Computed values

BaZn2 in Imma was studied in HSE, where its computed E_gap equals 0.00 eV.
tetragonal MnFe2NiN in P4/mmm, #123 was studied in r²SCAN, where its zz component of the Ni electric-field-gradient tensor in its principal axis system equals 0.06 ×10²¹ V/m², its electric field gradient asymmetry η at the nickel nucleus equals 0.00, its magnitude of the Ni quadrupole coupling constant equals 0.222 MHz, its highest-frequency Ni NQR line equals 0.111 MHz, its zz component of the N electric-field-gradient tensor in its principal axis system equals 0.15 ×10²¹ V/m² and its electric field gradient asymmetry η at the nitrogen nucleus equals 0.00.
Within r2SCAN+U, monoclinic RbMo5O8 in C2/m, #12 is found to have a computed E_gap of 2.96 eV.
tetragonal Ti3TaFe2 in P4/mmm, #123 was studied in r²SCAN (remark: metallic, and in good metals electrons carry most of the heat), where its ratio of bulk to shear moduli (K/G) equals 1.66, its speed of longitudinal sound waves equals 5.06 km s⁻¹, its shear sound velocity equals 2.92 km s⁻¹, its mean sound velocity vm equals 3.24 km s⁻¹, its θD equals 396 K and its κph,min equals 1.0 W/(m K).
monoclinic Cs2SnPoSe2 in C2/m, #12 was studied in r2SCAN+rVV10, where its zz component of the Sn electric-field-gradient tensor in its principal axis system equals -13.5 ×10²¹ V/m², its electric field gradient asymmetry η at the tin nucleus equals 0.74, its zz component of the Po electric-field-gradient tensor in its principal axis system equals 160 ×10²¹ V/m² and its electric field gradient asymmetry η at the polonium nucleus equals 0.04.
orthorhombic MnTi2O5 in Cmcm, #63 was studied in r2SCAN+U, where its volume per atom equals 11.8 A^3/atom.
Within r²SCAN, Ba3Pt2Zn4 in C2/m is found to have an imaginary part of the interband dielectric function at 0.5 eV of 67, an imaginary part of the interband dielectric function at 0.75 eV of 39, an imaginary part of the interband dielectric function at 1 eV of 26, an imaginary part of the interband dielectric function at 1.25 eV of 24, an imaginary part of the interband dielectric function at 1.5 eV of 19 and an imaginary part of the interband dielectric function at 2 eV of 11.
Within r2SCAN+rVV10, rhombohedral ordered ReS0.5Se0.5Te in R3m, #160 is found to have an electronic density of states near the Fermi level (within about 0.2 eV) of 0.537 states/eV per atom, a spin polarization near the Fermi level of 69.40 %, a G_VRH of 19.33 GPa, a Young's modulus (Voigt–Reuss–Hill average) of 51.11 GPa, an elastic stiffness c11 of 100.8 GPa and an elastic stiffness c12 of 58.80 GPa.